Calculated properties

When Cs2TlI3 (#71) is calculated with r2SCAN shifted to the HSE06 gap+SOC, the long-wavelength limit of the optical refractive index n∞ is 1.90, the ε∞ is 3.62, the real part of the complex refractive index at 589 nm is 1.99, the birefringence in the long-wavelength limit is 0.023, the refractive-index anisotropy at 589 nm is 0.032 and the constringence is 14. We ran r2SCAN+U shifted to the HSE06 gap on NaSn2MoF8 (#2) and found that its long-wavelength limit of the optical refractive index n∞ is 1.69, its ε∞ is 2.85, its real part of the complex refractive index at 589 nm is 1.73, its birefringence in the long-wavelength limit is 0.045, its refractive-index anisotropy at 589 nm is 0.056 and its constringence is 23. When Rb3WI2F6 (#12) is calculated with r2SCAN+U shifted to the HSE06 gap, the long-wavelength limit of the optical refractive index n∞ is 1.55, the ε∞ is 2.39, the real part of the complex refractive index at 589 nm is 1.58, the birefringence in the long-wavelength limit is 0.037, the refractive-index anisotropy at 589 nm is 0.040 and the lowest photon energy with direct absorption coefficient α_dir ≥ 1 μm⁻¹ is 4.75 eV. We ran r2SCAN shifted to the HSE06 gap on CaCu3O4 (#65) and found that its long-wavelength limit of the optical refractive index n∞ is 2.32, its ε∞ is 5.40, its real part of the complex refractive index at 589 nm is 2.50, its birefringence in the long-wavelength limit is 0.746, its refractive-index anisotropy at 589 nm is 0.970 and its constringence is 9.1. When Bi(N3)3 (bismuth triazide) (#2) is calculated with r2SCAN+rVV10 shifted to the HSE06 gap, the long-wavelength limit of the optical refractive index n∞ is 2.29, the ε∞ is 5.24, the real part of the complex refractive index at 589 nm is 2.43, the birefringence in the long-wavelength limit is 0.393, the refractive-index anisotropy at 589 nm is 0.450 and the constringence is 12. We ran r2SCAN shifted to the HSE06 gap on LiTaN2 (C2/c) and found that its long-wavelength limit of the optical refractive index n∞ is 2.94, its ε∞ is 8.64, its real part of the complex refractive index at 589 nm is 3.27, its birefringence in the long-wavelength limit is 0.252, its refractive-index anisotropy at 589 nm is 0.340 and its lowest photon energy with direct absorption coefficient α_dir ≥ 1 μm⁻¹ is 2.64 eV. We ran r2SCAN shifted to the HSE06 gap on BaSr(SO3)2 (#15) and found that its long-wavelength limit of the optical refractive index n∞ is 1.72, its ε∞ is 2.97, its real part of the complex refractive index at 589 nm is 1.74, its birefringence in the long-wavelength limit is 0.095, its refractive-index anisotropy at 589 nm is 0.099 and its constringence is 50. When KYMnS3 (Cmcm) is calculated with r2SCAN+rVV10 shifted to the HSE06 gap, the long-wavelength limit of the optical refractive index n∞ is 2.18, the ε∞ is 4.76, the real part of the complex refractive index at 589 nm is 2.29, the birefringence in the long-wavelength limit is 0.186, the refractive-index anisotropy at 589 nm is 0.247 and the constringence is 13. We ran r2SCAN+rVV10 shifted to the HSE06 gap on C14H20N2O4 (C2/c) and found that its long-wavelength limit of the optical refractive index n∞ is 1.74, its ε∞ is 3.01, its real part of the complex refractive index at 589 nm is 1.78, its birefringence in the long-wavelength limit is 0.362, its refractive-index anisotropy at 589 nm is 0.416 and its constringence is 22. We ran r2SCAN+U shifted to the HSE06 gap on SrCrAsO6 (P312) and found that its long-wavelength limit of the optical refractive index n∞ is 2.16, its ε∞ is 4.65, its real part of the complex refractive index at 589 nm is 2.38, its birefringence in the long-wavelength limit is 0.179, its refractive-index anisotropy at 589 nm is 0.350 and its lowest photon energy with direct absorption coefficient α_dir ≥ 1 μm⁻¹ is 2.20 eV. We ran r2SCAN+U shifted to the HSE06 gap on NaLi3CrSbO6 (#5) and found that its long-wavelength limit of the optical refractive index n∞ is 1.84, its ε∞ is 3.39, its real part of the complex refractive index at 589 nm is 1.87, its birefringence in the long-wavelength limit is 0.074, its refractive-index anisotropy at 589 nm is 0.081 and its constringence is 41. When C28H38Br2Cu2N2P2PtS2 (#2) is calculated with r2SCAN+rVV10 shifted to the HSE06 gap, the long-wavelength limit of the optical refractive index n∞ is 1.86, the ε∞ is 3.47, the real part of the complex refractive index at 589 nm is 1.95, the birefringence in the long-wavelength limit is 0.320, the refractive-index anisotropy at 589 nm is 0.424 and the constringence is 11.